Crystal  Symmetry  Method  Result
thallium silver manganese bromide (TlAgMnBr4)  P21/m  r2SCAN+U+rVV10  average Bader charge of Tl 0.73 e; average Bader charge of Ag 0.50 e; average Bader charge of Mn 1.29 e; average Bader charge of Br -0.63 e
h-ytterbium manganite  -  r2SCAN+U  average Bader charge of Yb 2.17 e; average Bader charge of Mn 1.79 e; average Bader charge of O -1.32 e
barium copper plutonium sulfide (BaCuPuS3)  Cmcm  DFT (r2SCAN)  average Bader charge of Ba 1.49 e; average Bader charge of Cu 0.41 e; average Bader charge of Pu 1.78 e; average Bader charge of S -1.23 e
HfZr3Mn8 intermetallic  R3m  DFT (r2SCAN)  average Bader charge of Hf 1.11 e; average Bader charge of Zr 1.17 e; average Bader charge of Mn -0.58 e
lanthanum indium oxide (La4In2O)  I4/mmm  DFT (r2SCAN)  average Bader charge of La 1.32 e; average Bader charge of In -1.91 e; average Bader charge of O -1.45 e
RbYCu2Sb2  P-3m1  r2SCAN+rVV10  average Bader charge of Rb 0.75 e; average Bader charge of Y 1.74 e; average Bader charge of Cu -0.29 e; average Bader charge of Sb -0.95 e
TlPbCrCl6  P312  r2SCAN+U+rVV10  average Bader charge of Tl 0.80 e; average Bader charge of Pb 1.34 e; average Bader charge of Cr 1.67 e; average Bader charge of Cl -0.64 e
palladium copper silicide (Pd4Cu3Si)  I4/mmm  DFT (r2SCAN)  average Bader charge of Pd -0.36 e; average Bader charge of Cu 0.24 e; average Bader charge of Si 0.72 e
ZnSeO4 (zinc selenate)  Cmcm  DFT (r2SCAN)  average Bader charge of Zn 1.47 e; average Bader charge of Se 2.99 e; average Bader charge of O -1.12 e
Te2SO4F6  P212121  DFT (r2SCAN)  average Bader charge of Te 2.77 e; average Bader charge of S 4.08 e; average Bader charge of O -1.38 e; average Bader charge of F -0.69 e
YMnCoC2  I-4m2  DFT (r2SCAN)  average Bader charge of Y 1.73 e; average Bader charge of Mn 0.75 e; average Bader charge of Co 0.27 e; average Bader charge of C -1.37 e
Y4MgIn2 intermetallic  R-3m  DFT (r2SCAN)  average Bader charge of Y 1.28 e; average Bader charge of Mg 0.51 e; average Bader charge of In -2.82 e